{"formula": "Mo2RuCuAl8", "sg": "Pmm2", "xc": "PBEsol", "cell volume (Z = 1) [Å³]": 210.7, "volume per atom [Å³]": 17.56}
{"formula": "MgAuZn2", "sg": "I4/mmm", "xc": "r2SCAN", "cell volume (8 atoms) [Å³]": 125.3, "volume per atom [Å³]": 15.67}
{"formula": "Zr2PtSi2", "sg": "Immm", "xc": "r2SCAN+rVV10", "cell volume (10 atoms) [Å³]": 168.1}
{"formula": "chalcopyrite CdGeAs2", "sg": "I-42d", "xc": "LDA", "cell volume [Å³]": 396.2, "number of atoms in the cell": 16, "volume per atom [Å³]": 24.76}
{"formula": "NaAlSe2", "sg": "I4/mcm", "xc": "r2SCAN", "cell volume (Z = 4) [Å³]": 368.2}
{"formula": "lanthanum monogermanide (LaGe)", "sg": "P21/m", "xc": "r2SCAN", "cell volume (4 atoms) [Å³]": 108.4}
{"formula": "TiMoGe2", "sg": "P4mm", "xc": "PET-MAD-S 1.6 (machine-learned potential)", "cell volume [Å³]": 62.17, "number of atoms in the cell": 4}
{"formula": "barium orthoplumbate (Ba2PbO4)", "sg": "Pbam", "xc": "r2SCAN", "cell volume (14 atoms) [Å³]": 250.7, "volume per atom [Å³]": 17.91}
{"formula": "titanium borate (TiBO3)", "sg": "C2/c", "xc": "r2SCAN+U", "cell volume (20 atoms) [Å³]": 189.8}
{"formula": "WMnIr2", "sg": "I4/mmm", "xc": "r2SCAN", "cell volume (Z = 2) [Å³]": 114.2, "volume per atom [Å³]": 14.27}
{"formula": "In3Al5N8", "sg": "Cm", "xc": "PET-OMat-S (machine-learned potential)", "cell volume (32 atoms) [Å³]": 399.8}
{"formula": "KNbTe2", "sg": "P21/m", "xc": "r2SCAN", "cell volume (8 atoms) [Å³]": 229.4, "volume per atom [Å³]": 28.68}
{"formula": "ordered CuBS0.5Se1.5", "sg": "Pc", "xc": "r2SCAN", "cell volume (16 atoms) [Å³]": 258.3, "volume per atom [Å³]": 16.15}
{"formula": "Ti2AlN MAX phase", "xc": "PBE", "cell volume (8 atoms) [Å³]": 105.8, "volume per atom [Å³]": 13.23}
{"formula": "Ga2Al5P4Sb3", "sg": "R3m", "xc": "PBE0+SOC", "cell volume (hexagonal axes) [Å³]": 1006, "number of atoms in the cell": 42}
{"formula": "Ca2CdI6", "sg": "C2/m", "xc": "rVV10", "cell volume [Å³]": 700.2, "number of formula units Z": 2}
{"formula": "Sn2PtSe6", "sg": "P-31m", "xc": "r2SCAN+rVV10", "cell volume (Z = 1) [Å³]": 226.7}
{"formula": "LiMg2Ta3O10", "sg": "Amm2", "xc": "HSE06", "cell volume [Å³]": 390.4, "number of atoms in the cell": 32}
{"formula": "YAlB2O6", "sg": "P212121", "xc": "r2SCAN+U", "cell volume (40 atoms) [Å³]": 360.8}
{"formula": "Ba3SnBr2", "sg": "Immm", "xc": "PET-OMat-S (machine-learned potential)", "cell volume [Å³]": 510.2, "number of atoms in the cell": 12}
{"formula": "Ga2PI", "sg": "P3m1", "xc": "rev-vdW-DF2", "cell volume [Å³]": 494.1, "number of atoms in the cell": 16}
{"formula": "Zr5TaC4", "sg": "P3m1", "xc": "PET-OMAD-S (machine-learned potential)", "cell volume (10 atoms) [Å³]": 151.5, "volume per atom [Å³]": 15.15}
{"formula": "yttrium sulfide (Y2S3)", "sg": "C2/m", "xc": "r2SCAN", "cell volume (Z = 12) [Å³]": 1570}
{"formula": "Ta2TeSe2", "sg": "P21/m", "xc": "r2SCAN", "cell volume [Å³]": 219.6, "number of atoms in the cell": 10}
{"formula": "MgLuNO", "sg": "Pmma", "xc": "HSE06", "cell volume [Å³]": 109.3, "number of formula units Z": 2}
{"formula": "cobalt (Co)", "sg": "R-3m", "xc": "PET-OMat-S (machine-learned potential)", "cell volume (hexagonal axes) [Å³]": 97.45, "number of atoms in the cell": 9, "volume per atom [Å³]": 10.83}
{"formula": "AgInSeS", "sg": "I212121", "xc": "SevenNet-0 (machine-learned potential)", "cell volume [Å³]": 434.4, "number of atoms in the cell": 16}
{"formula": "Cs2Au2Hg", "sg": "Ibam", "xc": "PBE", "cell volume [Å³]": 885.8, "number of formula units Z": 4}
{"formula": "ZrTa2C3", "sg": "P-3m1", "xc": "PBEsol", "cell volume (Z = 1) [Å³]": 68.76}
{"formula": "La2CoF8", "sg": "C2/m", "xc": "r2SCAN+U", "cell volume [Å³]": 336.2, "number of formula units Z": 2}
{"formula": "BiRu2O6", "sg": "P-31m", "xc": "r2SCAN", "cell volume (9 atoms) [Å³]": 115.2}
{"formula": "Ni8GaAs2", "sg": "Immm", "xc": "r2SCAN", "cell volume [Å³]": 255.9, "number of formula units Z": 2}